First-principles data

- Hf3GeSi5 (Cmcm), (110)-oriented surface: r2SCAN surface energy per unit area 1.48 J m⁻²
- HfSnO4 (Cmmm), (110)-oriented surface: r2SCAN surface energy per unit area 1.45 J m⁻²
- Pd5B3 (I4/mcm), (112) surface: r2SCAN surface energy per unit area 1.07 J m⁻²
- Ba4Ir3Si20 (Pm-3n), (221)-oriented surface: r2SCAN (remark: perhaps lowered by a distortion) surface energy per unit area 0.93 J m⁻²